Simulation summary

- Cu4NiP2 in Pbcm, no. 57: r2SCAN+rVV10 cell volume (Z = 4) 331.5 Å³, volume per atom 11.84 Å³
- Sc8IrIn3 in P63mc: r2SCAN conventional cell volume 538.8 Å³, number of atoms in the cell 24